| Compound | Symmetry | Functional | Remark | Result |
|---|---|---|---|---|
| Y2PdAu8 | Immm | r2SCAN | - | intraband plasma frequency 4.34 eV; rms Fermi velocity ⟨v_F²⟩^(1/2) 6.01 ×10⁵ m/s; ρλ 16.6 ×10⁻¹⁶ Ω m²; ω_p,min 4.21 eV; Drude plasma energy (maximum over directions) 4.49 eV; resistivity × MFP along the best axis 16.5 ×10⁻¹⁶ Ω m² |
| Ca2Cu4AlSi3 | P-4m2 | r2SCAN | - | interband ε_2 at 0.5 eV 53; interband ε_2 at 0.75 eV 30; interband ε_2 at 1 eV 16; interband ε_2 at 1.25 eV 15; interband ε_2 at 1.5 eV 11; interband ε_2 at 2 eV 9.1 |
| Ba3U4O12 | C2/m | r2SCAN+U | - | max. atomic-sphere spin moment m_s 1.63 Bohr magnetons; stabilization energy of the best altermagnetic state over the best competing magnetic state -1.2 meV per magnetic atom |
| C7H5Cl2NO2 | P2_12_12_1 | r2SCAN+rVV10 | - | hull distance 348 meV/atom; cohesive energy (E_coh) 4.85 eV/atom; calculated density 1.74 g cm⁻³ |
| VMo2TaTe8 | P3m1 | r2SCAN | - | total magnetic moment per atom 0.1 Bohr magnetons per atom |
| zircon-type ZrSiO4 (110) covered by chalcopyrite AgGaTe2 (110) | - | r2SCAN+rVV10 with HSE06 band edges | - | valence band offset (AgGaTe2 relative to ZrSiO4) 4.15 eV; conduction band offset (AgGaTe2 relative to ZrSiO4) -1.28 eV |
| Si0.6Ti0.4O2 on GaN | - | r2SCAN | a learned potential made the glass | dielectric layer mass density 2.410 g cm⁻³; insulator ε_∞ 2.713 |
| LaAuSb2 | I4/mmm | r2SCAN+rVV10 | - | unscreened plasma energy of the conduction electrons 4.45 eV; smallest principal value of unscreened ħω_p 1.42 eV; lowest-energy plasmon 13.32 eV; solar energy absorption of an opaque layer 45 %; daylight transmittance of a 10 nm film 17 %; bandwidth of hyperbolic dispersion 0.52 eV |
| KNaNpBr6 | P-31c | r2SCAN+rVV10 | - | first-neighbor distance r(Np–Br) 2.77 Å; first-neighbor distance r(Na–Br) 2.93 Å; first-neighbor distance r(K–Br) 3.22 Å |
| TlPu3Br8 | R-3m | r2SCAN+rVV10 | - | total magnetic moment per atom 1.4 Bohr magnetons per atom |
| LiCeP4O12 | C2/c | r2SCAN+U | - | stiffness coefficient c11 117 GPa; stiffness coefficient c12 15.0 GPa; stiffness coefficient c13 39.0 GPa; stiffness coefficient c22 120 GPa; stiffness coefficient c23 34.0 GPa; stiffness coefficient c33 110 GPa |
| Mn2Te2Se | C2/m | HSE06+D3 | - | V/N 23 A^3/atom |